Computed values

crystal & space group & method & remark & share of the crystal's semilocal gap that the face keeps [%] \\
\hline
strontium beryllium nitride (SrBe2N2) & I4/mcm, tetragonal & derived from a search for surface states (r2SCAN) & may differ on a face or cut of like energy & 22 \\
Cu2Ga2W3MoO16 & Pc & derived from a search for surface states (r2SCAN) & may differ on a face or cut of like energy & 100 \\